First-principles data

According to PBEsol, on the structure from r2SCANh, of the electrons alone, at long wavelengths, wurtsalt ZnZrN2 [P3m1] has a refractive index in PBEsol of 2.988 and a birefringence in PBEsol of 0.309.